DFT (r2SCAN) predicts that Co$_{3}$B [I-4] has a ρλ product along the least favorable axis of 16.9 ×10⁻¹⁶ Ω m² and a current spin polarisation P of 82 %.
DFT (r2SCAN) gives Ti$_{3}$Ir$_{4}$Al [Pmma] a ρλ product along the least favorable axis of 29.9 ×10⁻¹⁶ Ω m².
DFT (r2SCAN) gives Ca$_{4}$YZn$_{5}$ [P4/mmm] a ρλ product along the least favorable axis of 15.9 ×10⁻¹⁶ Ω m².
DFT (r2SCAN) predicts that AuTaS2 [P-6m2] has a ρλ product along the least favorable axis of 104 ×10⁻¹⁶ Ω m².
DFT (r2SCAN) gives LaCu$_{2}$Ag [R-3m] a ρλ product along the least favorable axis of 24.7 ×10⁻¹⁶ Ω m².
DFT (r2SCAN) gives Mg$_{2}$HfPd$_{3}$ [P4/mmm] a ρλ product along the least favorable axis of 11.0 ×10⁻¹⁶ Ω m².
DFT (r2SCAN) gives Cr$_{6}$GaAs [R-3] a ρλ product along the least favorable axis of 186 ×10⁻¹⁶ Ω m².
DFT (r2SCAN) predicts that CoInPaS3 [Cmcm] has a ρλ product along the least favorable axis of 638 ×10⁻¹⁶ Ω m² and a current spin polarisation P of -100 %.
DFT (r2SCAN) gives ZrNiPdAl$_{5}$ [I4mm] a ρλ product along the least favorable axis of 45.8 ×10⁻¹⁶ Ω m².
DFT (r2SCAN) gives La6CoIr2 [P21/c] a ρλ product along the least favorable axis of 28.4 ×10⁻¹⁶ Ω m².
DFT (r2SCAN) gives BaSn$_{4}$Bi [Immm] a ρλ product along the least favorable axis of 30.5 ×10⁻¹⁶ Ω m².
DFT (r2SCAN) predicts that ZrBe$_{5}$ [P6/mmm] has a ρλ product along the least favorable axis of 20.7 ×10⁻¹⁶ Ω m².